Simulation summary

r²SCAN gives Sm3Au3Bi4 (space group I-43d, cubic) a mean linear thermal expansion at 300 K in the full quasi-harmonic approximation by r2SCAN of 15.9 10⁻⁶/K and a share of the positive part of the expansion at 300 K that modes with a negative Grüneisen parameter cancel, by r2SCAN of 0.00 %.

r2SCAN+rVV10 gives SrGeAs2 (space group C2/c, monoclinic) an energy above hull of 52 meV/atom, a cohesive energy of 3.72 eV/atom and a density of 4.89 g/cm³.